First-principles data

formula & symmetry & method & remark & magnetization M [μ_B/atom] \\
\hline
Br5IMg3 & P31m, no. 157 & r2SCAN+rVV10 & - & 0.00 \\
Nd2SbTe3 & P2_1/m, no. 11 & r2SCAN+rVV10 & 4f moments left out & 0.00 \\